| formula | space group | method | valence band DOS mass [m_0] | effective valence band density of states (300 K) [cm^-3] | energy separation between the two highest valence bands [eV] |
|---|---|---|---|---|---|
| monoclinic C14H16N2O6Zn | P21/c | r2SCAN+rVV10 | 4.4 | 2.3e+20 | 0.01 |
| Na3BiO(OH)4·2H2O | P-1 | r2SCAN+rVV10 | 13 | 1.1e+21 | 0.06 |